Simulation summary

## TmAcWO6 in P312, v(O)
r²SCAN with HSE06 band edges results
remark: further charges may be stable
unpaired electrons (charge +2): 0.00
unpaired electrons (charge +1): 1
unpaired electrons (charge 0): 0.00

## double perovskite Sr2CaWO6 in P21/c
r²SCAN+rVV10 results
shear modulus: 66 GPa
Young's modulus: 170 GPa

## IrGe2 in C2/m
r²SCAN results
remark: metallic, and in good metals electrons carry most of the heat
bulk over shear modulus: 2.09
longitudinal sound speed: 4.83 km/s
transverse sound speed: 2.61 km/s
mean sound speed: 2.92 km/s
Debye temperature: 342 K
minimum lattice thermal conductivity: 0.87 W/(m K)

## SrZn2SnGe in I4mm
r²SCAN results
reflectance (450 nm): 61 %
reflectance (550 nm): 52 %
reflectance (633 nm): 52 %
reflectance (650 nm): 53 %

## Gd3AsS2 in P-3m1
r²SCAN+rVV10, with independent particles results
film's extinction coefficient k at 193 nm: 1.63
film's refractive index n at 193 nm: 2.19

## MgZr2N3 in Immm
r²SCAN results
width of the clear window above the lowest plasmon: 0.68 eV
width of the hyperbolic range of photon energy: 0.74 eV
chroma C*: 26
lightness L*: 52
redness a*: 26
yellowness b*: 5

## ZnS (001)/PtSn2 interface
r²SCAN results
interface energy: 0.85 J/m²

## falottaite (MnC2O4·3H2O)
r²SCAN+U+rVV10 results
mean electron mass: 22.00 electron masses

## CrMnCo4 in C2/m
r²SCAN results
states at the Fermi level: 0.59 per eV per atom

## (100) KY2CuS4 surface in Cmcm, KY2CuS4 termination above KY2CuS4, from the bulk band edges
r²SCAN results
surface ionization energy: 4.44 eV

## VTaC2 in R-3m, using the HfTaC2 cell parameters
r²SCAN+SOC results
density of states within about 0.2 eV of the Fermi level: 0.497 states/eV per atom
mean Fermi velocity: 4.078 10⁵ m/s

## a-La40O60, Y(La)
HSE06 results
remark: this method missed its lab check; a learned potential made the glass
standard deviation over sites of the vertical level above valence band (charge +1 to 0): 0.11 eV